AcFeO₃ (space group Imma) | r²SCAN+SOC | Fe orbital magnetic moment (spin quantization axis along c) 0.020 Bohr magnetons | Fe orbital moment for magnetization along the b axis 0.019 Bohr magnetons
Ta₅As₂P₃ (space group P6̄m2), neutral P-on-As antisite, 30-atom cell, from the pure elements | DFT (PBEsol) | formation energy -0.75 eV